DFT results

Y3Te2 (Pnma) | G0W0@r2SCAN | lifetime of electrons at 2 eV by G0W0: 4.3 fs | inelastic mean free path of electrons at 2 eV by G0W0: 1.07 nm | inelastic mean free path of electrons at 5 eV by G0W0: 0.2 nm
Nb2B (I4/mcm) | G0W0@r2SCAN | lifetime of electrons at 2 eV by G0W0: 9.1 fs | inelastic mean free path of electrons at 2 eV by G0W0: 5.6 nm | inelastic mean free path of electrons at 5 eV by G0W0: 0.6 nm | lifetime of holes at 2 eV by G0W0: 7.6 fs | inelastic mean free path of holes at 2 eV by G0W0: 1.8 nm
Zr2RhCu (Fm-3m) | G0W0@r2SCAN | lifetime of electrons at 2 eV by G0W0: 3.35 fs | inelastic mean free path of electrons at 2 eV by G0W0: 1.5 nm | inelastic mean free path of electrons at 5 eV by G0W0: 0.6 nm | lifetime of holes at 2 eV by G0W0: 5.7 fs | inelastic mean free path of holes at 2 eV by G0W0: 2.8 nm
ordered ScSe₀.₅S₀.₅ (P4/mmm) | G0W0@r2SCAN | lifetime of electrons at 2 eV by G0W0: 1.97 fs | inelastic mean free path of electrons at 2 eV by G0W0: 0.6 nm | inelastic mean free path of electrons at 5 eV by G0W0: 0.4 nm | lifetime of holes at 2 eV by G0W0: 2.6 fs | inelastic mean free path of holes at 2 eV by G0W0: 1.3 nm
HfTaN₂ (Pbcm) | G0W0@r2SCAN | lifetime of electrons at 2 eV by G0W0: 11.3 fs | inelastic mean free path of electrons at 2 eV by G0W0: 4.0 nm | inelastic mean free path of electrons at 5 eV by G0W0: 0.6 nm | lifetime of holes at 2 eV by G0W0: 2.9 fs | inelastic mean free path of holes at 2 eV by G0W0: 1.7 nm